According to PBEsol+DMFT, CoPd2 (Immm, no. 71) (+1.5% biaxial strain in the (001) plane) has a largest lasting magnetic moment of any d shell in the paramagnetic regime of 1.882 Bohr magnetons and a largest unscreened (instantaneous) d-shell local moment of 1.992 Bohr magnetons.
At the PBEsol+DMFT level, a neutral missing platinum atom (site 1 of 4) in WMn2Pt9 (P4/mmm, no. 123) (24-atom cell) shows a largest lasting magnetic moment of any d shell in the paramagnetic regime of 4.015 Bohr magnetons and a largest unscreened (instantaneous) d-shell local moment of 4.102 Bohr magnetons.
At the PBEsol+DMFT level, Fe2Si (P-62m) (at 1.5 GPa) shows a largest lasting magnetic moment of any d shell in the paramagnetic regime of 1.122 Bohr magnetons, a largest unscreened (instantaneous) d-shell local moment of 1.998 Bohr magnetons and a ratio of the quasiparticle effective mass to the band mass of 2.308.
According to PBEsol+DMFT, CoAsTe (Pmn21, no. 31) (on the lattice of IrAsTe) has a largest lasting magnetic moment of any d shell in the paramagnetic regime of 0.097 Bohr magnetons, a largest unscreened (instantaneous) d-shell local moment of 1.383 Bohr magnetons and a ratio of the quasiparticle effective mass to the band mass of 1.282.
At the PBEsol+DMFT level, Fe2Ga (I4/mcm) shows a largest lasting magnetic moment of any d shell in the paramagnetic regime of 1.900 Bohr magnetons, a largest unscreened (instantaneous) d-shell local moment of 2.403 Bohr magnetons and a ratio of the quasiparticle effective mass to the band mass of 4.353.
At the PBEsol+DMFT level, Ir8Co (I4/mmm, no. 139) shows a largest lasting magnetic moment of any d shell in the paramagnetic regime of 0.318 Bohr magnetons, a largest unscreened (instantaneous) d-shell local moment of 1.545 Bohr magnetons and a ratio of the quasiparticle effective mass to the band mass of 1.098.
According to PBEsol+DMFT, L10 VRh (+2.25% shear strain between [110] and [001]) has a largest lasting magnetic moment of any d shell in the paramagnetic regime of 0.397 Bohr magnetons, a largest unscreened (instantaneous) d-shell local moment of 1.923 Bohr magnetons and a ratio of the quasiparticle effective mass to the band mass of 1.375.
According to PBEsol+DMFT, Cs2RhI5 (P4/mmm, no. 123) has a largest lasting magnetic moment of any d shell in the paramagnetic regime of 0.244 Bohr magnetons, a largest unscreened (instantaneous) d-shell local moment of 1.150 Bohr magnetons and a ratio of the quasiparticle effective mass to the band mass of 1.165.
According to PBEsol+DMFT, a (100) slab of YMnPdSi2 (about 8 Å thick, with Re for the outermost Mn) has a largest lasting magnetic moment of any d shell in the paramagnetic regime of 1.404 Bohr magnetons, a largest unscreened (instantaneous) d-shell local moment of 2.337 Bohr magnetons and a ratio of the quasiparticle effective mass to the band mass of 1.635.
According to PBEsol+DMFT, Ni3Pd3InSn (Pm, no. 6) has a largest lasting magnetic moment of any d shell in the paramagnetic regime of 0.259 Bohr magnetons, a largest unscreened (instantaneous) d-shell local moment of 1.006 Bohr magnetons and a ratio of the quasiparticle effective mass to the band mass of 1.807.
At the PBEsol+DMFT level, HfTi3Mn3Ir (Pmmm, no. 47) shows a largest lasting magnetic moment of any d shell in the paramagnetic regime of 0.432 Bohr magnetons, a largest unscreened (instantaneous) d-shell local moment of 1.940 Bohr magnetons and a ratio of the quasiparticle effective mass to the band mass of 1.391.
According to PBEsol+DMFT, CrCo2In (I4/mmm, no. 139) has a largest lasting magnetic moment of any d shell in the paramagnetic regime of 3.147 Bohr magnetons and a largest unscreened (instantaneous) d-shell local moment of 3.490 Bohr magnetons.
According to PBEsol+DMFT, FePtNi2 (P4/mmm, no. 123) has a largest lasting magnetic moment of any d shell in the paramagnetic regime of 2.701 Bohr magnetons and a largest unscreened (instantaneous) d-shell local moment of 2.882 Bohr magnetons.
At the PBEsol+DMFT level, Hf3Pt2NiAl3 (P-62m, no. 189) shows a largest lasting magnetic moment of any d shell in the paramagnetic regime of 0.034 Bohr magnetons, a largest unscreened (instantaneous) d-shell local moment of 0.985 Bohr magnetons and a ratio of the quasiparticle effective mass to the band mass of 1.024.
According to PBEsol+DMFT, Cu3Ni3Sn2 (Pm, no. 6) has a largest lasting magnetic moment of any d shell in the paramagnetic regime of 0.067 Bohr magnetons, a largest unscreened (instantaneous) d-shell local moment of 0.956 Bohr magnetons and a ratio of the quasiparticle effective mass to the band mass of 1.268.
At the PBEsol+DMFT level, Ru4Co4Ni3Rh (Fmm2) shows a largest lasting magnetic moment of any d shell in the paramagnetic regime of 0.887 Bohr magnetons, a largest unscreened (instantaneous) d-shell local moment of 1.666 Bohr magnetons and a ratio of the quasiparticle effective mass to the band mass of 1.921.
At the PBEsol+DMFT level, RuAg2Cu3 (P3m1, no. 156) (+1.2% biaxial strain in the (0001) plane) shows a largest lasting magnetic moment of any d shell in the paramagnetic regime of 0.465 Bohr magnetons, a largest unscreened (instantaneous) d-shell local moment of 1.591 Bohr magnetons and a ratio of the quasiparticle effective mass to the band mass of 1.347.
At the PBEsol+DMFT level, α-molybdenum monoboride shows a largest lasting magnetic moment of any d shell in the paramagnetic regime of 0.037 Bohr magnetons, a largest unscreened (instantaneous) d-shell local moment of 1.716 Bohr magnetons and a ratio of the quasiparticle effective mass to the band mass of 1.079.
According to PBEsol+DMFT, RhZn2Ga (P63/mmc) has a largest lasting magnetic moment of any d shell in the paramagnetic regime of 0.039 Bohr magnetons, a largest unscreened (instantaneous) d-shell local moment of 1.061 Bohr magnetons and a ratio of the quasiparticle effective mass to the band mass of 1.035.
According to PBEsol+DMFT, Nb2ZnAl3 (R-3m) has a largest lasting magnetic moment of any d shell in the paramagnetic regime of 0.055 Bohr magnetons, a largest unscreened (instantaneous) d-shell local moment of 1.744 Bohr magnetons and a ratio of the quasiparticle effective mass to the band mass of 1.097.
According to PBEsol+DMFT, ZrMn6GaGe5 (P-6m2) has a largest lasting magnetic moment of any d shell in the paramagnetic regime of 1.906 Bohr magnetons and a largest unscreened (instantaneous) d-shell local moment of 2.617 Bohr magnetons.
At the PBEsol+DMFT level, SnMoS4 (Pm) shows a largest lasting magnetic moment of any d shell in the paramagnetic regime of 0.209 Bohr magnetons, a largest unscreened (instantaneous) d-shell local moment of 1.775 Bohr magnetons and a ratio of the quasiparticle effective mass to the band mass of 1.175.
According to PBEsol+DMFT, CoAg2Al2 (Fmmm) has a largest lasting magnetic moment of any d shell in the paramagnetic regime of 1.642 Bohr magnetons and a largest unscreened (instantaneous) d-shell local moment of 1.846 Bohr magnetons.
According to PBEsol+DMFT, NiBiO4 (I41md, no. 109) has a largest lasting magnetic moment of any d shell in the paramagnetic regime of 0.828 Bohr magnetons and a largest unscreened (instantaneous) d-shell local moment of 1.383 Bohr magnetons.
At the PBEsol+DMFT level, a neutral missing tantalum atom in LiTaCoAl (F-43m, no. 216) (32-atom cell) shows a largest lasting magnetic moment of any d shell in the paramagnetic regime of 0.159 Bohr magnetons and a largest unscreened (instantaneous) d-shell local moment of 1.417 Bohr magnetons.
At the PBEsol+DMFT level, Mn5Al8 (R3m) shows a largest lasting magnetic moment of any d shell in the paramagnetic regime of 0.758 Bohr magnetons and a largest unscreened (instantaneous) d-shell local moment of 2.104 Bohr magnetons.
According to PBEsol+DMFT, Pt5Ni4 (C2/m, no. 12) has a largest lasting magnetic moment of any d shell in the paramagnetic regime of 0.364 Bohr magnetons, a largest unscreened (instantaneous) d-shell local moment of 1.063 Bohr magnetons and a ratio of the quasiparticle effective mass to the band mass of 1.625.
At the PBEsol+DMFT level, a substitutional vanadium impurity at the magnesium site in chalcopyrite magnesium silicon arsenide (1 in 10) shows a largest lasting magnetic moment of any d shell in the paramagnetic regime of 2.965 Bohr magnetons and a largest unscreened (instantaneous) d-shell local moment of 3.139 Bohr magnetons.
At the PBEsol+DMFT level, the In2MnZr2S6 (010) surface (C2/m, no. 12) (5.4 Å film) (remark: not the ground state) shows a largest lasting magnetic moment of any d shell in the paramagnetic regime of 4.196 Bohr magnetons and a largest unscreened (instantaneous) d-shell local moment of 4.289 Bohr magnetons.
At the PBEsol+DMFT level, NbAsS (Immm, no. 71) (-3% uniaxial strain along [001]) shows a largest lasting magnetic moment of any d shell in the paramagnetic regime of 0.198 Bohr magnetons, a largest unscreened (instantaneous) d-shell local moment of 1.684 Bohr magnetons and a ratio of the quasiparticle effective mass to the band mass of 1.134.
According to PBEsol+DMFT, Ta3Rh (Pm-3n, no. 223) has a largest lasting magnetic moment of any d shell in the paramagnetic regime of 0.000 Bohr magnetons, a largest unscreened (instantaneous) d-shell local moment of 1.295 Bohr magnetons and a ratio of the quasiparticle effective mass to the band mass of 1.024.
At the PBEsol+DMFT level, VPtSe2Te2 (P3m1, no. 156) shows a largest lasting magnetic moment of any d shell in the paramagnetic regime of 1.746 Bohr magnetons, a largest unscreened (instantaneous) d-shell local moment of 2.375 Bohr magnetons and a ratio of the quasiparticle effective mass to the band mass of 2.936.